First-principles data

At the DFT-PBEsol level, Ba1 Cl6 Na2 Sn1 in R3 (at the lattice parameters of Na2SrSnCl6) shows a calculated smallest valence-to-conduction band gap at the same k-point of 3.728 eV.
According to r2SCAN+rVV10, Pm-3m RuAl(100) on P4/nmm LaCuOS(001) (remark: this method failed a lab check: work of separation) has an interface separation energy of 2.89 J/m2.
According to SevenNet-l3i5 (machine-learned potential), Hg1 Mn1 Ni6 in P4/mmm has a wavenumber of the lowest-lying optical phonon at the Brillouin zone centre (negative if imaginary) of 93.25 1/cm.
According to DFT-HSE06, Ca1 Fe2 O10 P2 in Fddd has a calculated energy gap of 0.00 eV.
At the r2SCAN+rVV10 level, C2H12F5N6Sb in C2/m shows a shortest N–H bond length of 1.01 angstrom, a shortest C–N bond length of 1.33 angstrom, a shortest H–F bond length of 1.79 angstrom and a shortest Sb–F bond length of 1.95 angstrom.
According to r2SCAN with spin–orbit coupling, ZrPdSi in Pnma (remark: The undoped crystal's own electrons and holes change the coefficient by 10 μV/K or more up to 10²¹ per cm³ at 300 K, up to 10²¹ at 600 K and up to 10²¹ at 900 K, and the second set's often at heavier doping and lower temperature too. Those values, of which some even have their sign reversed, hang on the overlap, and on giving electrons and holes the same relaxation time. HSE06 gives these bands no gap) has a σ/τ (undoped, 300 K) of 22 ×10¹⁸ per Ω m s, a σ/τ (undoped, 600 K) of 27 ×10¹⁸ per Ω m s and a σ/τ (undoped, 900 K) of 34 ×10¹⁸ per Ω m s.
At the DFT-r2SCAN level, Bi3 Pd12 V1 in P4/mmm shows a calculated energy gap of 0.00 eV.
According to DFT-r2SCAN, Al1 B1 Li2 O4 in P21/c has an a-axis hole mass mh,a of 4.9 mₑ and a hole eff. mass (b direction) of 5.6 mₑ.
At the r2SCAN+U shifted to the HSE06 gap level, Co1 F1 Li1 O4 P1 in P-1 shows a threshold energy for direct absorption of 1 per micrometer of 2.93 eV, a calculated excess of the optical onset over the energy gap of 0.05 eV, a threshold energy for direct absorption of 10 per micrometer of 3.06 eV, an absorption coefficient at 589 nm from direct transitions of 0.00 per μm and an ideal solar conversion efficiency of a 0.5 micron thick PV cell without phonon-assisted absorption of 5.4 %.
At the DFT-r2SCAN level, In1 Rh6 Sc5 in Cmmm shows a Sc 3d PDOS per atom integrated over occupied states of 1.8, a barycentre of the filled part of the Sc 3d band referenced to the Fermi energy of -2.73 eV, a Rh 4d PDOS per atom integrated over occupied states of 8.4, a barycentre of the filled part of the Rh 4d band referenced to the Fermi energy of -2.86 eV, an In 5s PDOS per atom integrated over occupied states of 1.1 and a barycentre of the filled part of the In 5s band referenced to the Fermi energy of -6.77 eV.
At the DFT-r2SCAN level, Cu4 In1 Mg3 in I4/mmm shows a density of states N(E) averaged over approximately EF ± 0.2 eV of 0.223 states/eV per atom, a GH of 50.55 GPa, a Hill-averaged Young's modulus of 126.5 GPa, an elastic constant C11 of 173.1 GPa, an elastic constant C12 of 16.08 GPa and an elastic constant C13 of 65.75 GPa.
According to DFT-r2SCAN, Mo1 V11 in Immm has a mass density of 6.70 g/cm³.
At the r2SCAN0 level, Hf1 O8 Si2 Ti1 in Cm shows a calculated width of the largest electronic gap close to EF of 5.380 eV and a calculated highest occupied to lowest unoccupied eigenvalue gap of 5.380 eV.
At the DFT-r2SCAN level, Al2 Hf1 O9 Sr3 in P-3m1 shows a total magnetic moment per atom of 0.13 μB/atom.
According to HSE06 with spin–orbit coupling, holes in V2Mo2O11 in R-3m has a 300 K Seebeck coefficient when doped to 1e+18 carriers per cubic centimeter of 714 μV/K, a 300 K Seebeck coefficient when doped to 1e+19 carriers per cubic centimeter of 516 μV/K, a 300 K Seebeck coefficient when doped to 1e+20 carriers per cubic centimeter of 324 μV/K and a 300 K Seebeck coefficient when doped to 1e+21 carriers per cubic centimeter of 161 μV/K.
At the DFT-r2SCAN level, As4 Hf1 Ni3 Pd1 Ti2 in Pm shows a DOS at EF with SOC of 0.17 per eV per atom.
According to LAK, Ag1 In1 Mg1 Se3 in Cm (remark: doubtful: it includes the strain energy of another functional's geometry) has a formation energy per atom of -0.86 eV/atom.
At the r2SCAN with HSE06 band edges level, V vacancy in AgMgVO4 in Pnma (in equilibrium with the phases into which the crystal would decompose) (remark: further charges may be stable) shows a formation energy at the VBM for charge state +2 of 2.88 eV, a formation energy at the VBM for charge state -1 of 5.67 eV, a formation energy at the VBM for charge state -2 of 7.50 eV and a formation energy at the VBM for charge state -3 of 10.09 eV.
At the DFT-HSE06 level, Au1 F6 Ir1 in P-1 shows a max. abs. magnetic moment per Au atom (within atomic spheres) of 0.59 μB, a max. abs. magnetic moment per Ir atom (within atomic spheres) of 0.56 μB and a max. abs. magnetic moment per F atom (within atomic spheres) of 0.11 μB.
According to DFT-PBEsol, Cl4 Cs3 Rb1 in Cmmm (remark: doubtful) has a mh* (harmonic average over directions) of 1.662 mₑ.
According to PET-MAD-S 1.6 (machine-learned potential), C4 Hf4 Nb1 in I4/m has a wavenumber of the lowest-lying optical phonon at the Brillouin zone centre (negative if imaginary) of 133.2 1/cm.
At the DFT-HSE06 level, an iodine vacancy in I4 Re6 Se7 in R3c (site at 0 0 0.14, multiplicity 6, Wyckoff letter a) shows a (+/0) charge transition level above the VBM of 0.41 eV, a (+/0) charge transition level below the CBM of 2.08 eV, a (0/−) charge transition level above the VBM of 1.13 eV and a (0/−) charge transition level below the CBM of 1.36 eV.
At the DFT-r2SCAN level, HfMo3Fe8 in P3m1 shows a Hf-5d N(EF) per eV per Hf atom of 0.45, a Mo-4d N(EF) per eV per Mo atom of 0.87 and a Fe-3d N(EF) per eV per Fe atom of 0.47.
At the r2SCAN+rVV10 level, La1 Pa1 Te4 in P21/m shows a Te 5s PDOS per atom integrated over occupied states of 1.7, a barycentre of the filled part of the Te 5s band referenced to the Fermi energy of -11.36 eV, a Te 5p PDOS per atom integrated over occupied states of 4.3 and a barycentre of the filled part of the Te 5p band referenced to the Fermi energy of -3.02 eV.
According to DFT-PBEsol, Mg2AlGa3O8 in Cm has a total (electronic + ionic) dielectric constant of 23.7.
According to optB86b-vdW, Fe2 Pt1 in Fd-3m has an average volume per atom of 12.6 Å3/atom.
At the DFT-r2SCAN level, Al2 C1 S1 in I-42d shows a bulk elastic modulus of 121 GPa.
According to DFT-r2SCAN, P at infinite dilution in B1 ScS (remark: it replaces S) has a solution enthalpy at the solid solubility limit of 0.05 eV and a solute relaxation volume of 3.2 Å³ per solute atom.
At the r2SCAN with hybrid band edges level, the In0.7B0.3O1.09N0.27/4H-SiC insulator-semiconductor interface (remark: a learned potential made the glass) shows a valence band discontinuity (barrier for holes) of 1.411 eV.
At the r2SCANh level, zinc-blende SiGe in F-43m (at 1.5 GPa) shows a calculated energy gap of 1.18 eV. In experiments on Si0.5Ge0.5 (alloy, amorphous), the optical gap is 1.43 eV (film, hydrogenated a-Si,Ge:H, about 50 at.% Ge, magnetron sputtered, Tauc plot).
According to r2SCAN+rVV10, ZrBr2 in P-1 (remark: without LO-TO splitting) has a highest-frequency Γ mode without LO–TO splitting of 251 1/cm.
At the DFT-r2SCAN level, BaSrF4 in P4/mmm shows an ω_max of 365 1/cm, a highest long-wavelength LO phonon frequency ωLO of 365 1/cm, an average phonon wavenumber of 197 1/cm, a Debye temp. (from avg. phonon frequency) of 377 K, a widest phononic band gap of 19 1/cm and an energy of zero-point lattice vibrations of 36.6 meV per atom.